At the r2SCAN meta-GGA level, Pd3Cu2Au3 (Pmmm) shows a colour CIELAB (L*) of 81, a colour CIELAB (a*) of 1, a colour CIELAB (b*) of 6 and a colour CIELAB (C*) of 6.

According to r2SCAN meta-GGA, CeNi2Sn2 (I4/mmm) has a colour CIELAB (L*) of 67 and a colour CIELAB (a*) of 5.

At the r2SCAN meta-GGA level, Sc3Ni4Ge2Si2 (Immm) shows a colour CIELAB (L*) of 77, a colour CIELAB (a*) of 0.00, a colour CIELAB (b*) of 3 and a colour CIELAB (C*) of 3.

According to r2SCAN meta-GGA, Ag4SbSe5 (I4/m, #87) has a colour CIELAB (L*) of 67, a colour CIELAB (a*) of -5, a colour CIELAB (b*) of 2 and a colour CIELAB (C*) of 5.

At the r2SCAN meta-GGA level, In2Ir5Sn5 (I4mm, #107) shows a colour CIELAB (L*) of 72, a colour CIELAB (a*) of 0.00, a colour CIELAB (b*) of -1 and a colour CIELAB (C*) of 1.

At the r2SCAN meta-GGA level, Sr3Rh4Pb13 (Pm-3n) shows a colour CIELAB (L*) of 81, a colour CIELAB (a*) of 1, a colour CIELAB (b*) of 3 and a colour CIELAB (C*) of 4.

At the r2SCAN meta-GGA level, CaPd6Pt6 (Immm) shows a colour CIELAB (L*) of 84, a colour CIELAB (a*) of 2, a colour CIELAB (b*) of 4 and a colour CIELAB (C*) of 4.

According to r2SCAN meta-GGA, Zr2Pd2Au (Cmcm) has a colour CIELAB (L*) of 71, a colour CIELAB (a*) of 3, a colour CIELAB (b*) of 2 and a colour CIELAB (C*) of 4.